Simulation summary

Task: estimate the r²SCAN+rVV10 result for Sr$_{4}$SbAs$_{2}$ (I-42d).
Answer: unscreened free-electron (Drude) plasma energy 1.66 eV, first (lowest) plasmon energy 12.64 eV, solar absorptance of an opaque sample 71 %, visible light transmittance of a 10 nm film 78 %, width of the hyperbolic frequency range 0.00 eV and average interband dielectric loss factor ε″ over the 800–2500 nm band 7.1

Task: estimate the DFT (r2SCAN) result for Rh2O3(III)-type indium oxide (600 K).
Answer: third- to second-order force ratio F$_{3}$/F$_{2}$ in percent at classical thermal displacements 22, percentage of the inverse lifetime of heat-carrying phonons due to four-phonon collisions 7 and percent of lattice heat conduction due to interband phonon tunneling 17

Q: What does DFT (r2SCAN) give for Mo$_{2}$HfN$_{4}$ (Pnnm)?
A: The ΔE$_{f}$ is -1.10 eV atom⁻¹.

Q: What does DFT (r2SCAN) give for Ti2Mn2RhIrGe2 (P-4m2)?
A: The net spin moment is 0.00 Bohr magnetons per atom.

Q: What does hybrid DFT (HSE06) give for WCr$_{2}$BiO$_{8}$ (Cmmm)?
A: The calculated bandgap energy is 0.00 eV.

Task: estimate the r²SCAN+rVV10 result for Pd$_{2}$Ba$_{3}$As$_{2}$ (Immm).
Answer: per-atom electron population of the occupied As(4p) states 4.5 and occupied As 4p band centre relative to E$_{F}$ -2.34 eV

Q: What does r²SCAN+rVV10 give for InScTe$_{3}$ (Cmc2$_{1}$) (600 K)?
A: The lattice thermal conductivity along the a axis within a single 100 nm grain is 1.4 W/mK, the lattice contribution to the thermal conductivity along b within one grain of size 100 nm is 0.25 W/mK and the single-grain lattice thermal conductivity κ$_{l}$ (c axis, 100 nm grain) is 0.97 W/mK.

Task: estimate the r²SCAN+rVV10 shifted to the HSE06 gap result for C$_{14}$H$_{13}$N$_{5}$O$_{5}$ (P-1).
Answer: calculated offset of the absorption onset above the band gap 0.05 eV, direct optical absorption onset E$_{onset}$ at 10 μm⁻¹ 2.64 eV, direct absorption coefficient at 589 nm 0.00 per μm and theoretical maximum power conversion efficiency of a 0.5 μm thick solar cell from direct absorption 8.6 %